## Y3ScSi6Ge6 [Cm]
DFT-PBEsol results
unit cell volume: 597.3 Å³
number of formula units Z: 2
volume per atom: 18.66 Å³

## InAl4PSb4 [I-4]
DFT-PBEsol results
unit cell volume: 561.7 Å³
number of formula units Z: 2

## Al2ZrO5 [Cmcm]
DFT-r2SCAN results
unit cell volume (Z = 4): 356.4 Å³

## Sr4SeTe3 [Cmmm]
mBEEF results
unit cell volume: 586.5 Å³
number of atoms in the cell: 16
volume per atom: 36.66 Å³

## NdBi2 [Cmce]
r2SCAN+rVV10 results
unit cell volume (24 atoms): 757.9 Å³

## Zn3Ga2GeO8 [Cm]
DFT-PBE results
unit cell volume: 313.2 Å³
number of formula units Z: 2

## Ba5Sb5As2 [C2/m]
r2SCAN+rVV10 results
unit cell volume (Z = 2): 846.2 Å³
volume per atom: 35.26 Å³

## TaRhCo2 [P4/mmm]
DFT-PBE results
unit cell volume: 51.90 Å³
number of atoms in the cell: 4